When C2 K2 O4 (Pbam) is calculated with r2SCAN, the √⟨u_a²⟩ of K at 298 K is 0.132 Å, the b-axis RMS displacement of K at 298 K is 0.133 Å, the √⟨u_c²⟩ of K at 298 K is 0.150 Å, the √⟨u_a²⟩ of C at 298 K is 0.105 Å, the b-axis RMS displacement of C at 298 K is 0.105 Å and the √⟨u_c²⟩ of C at 298 K is 0.127 Å.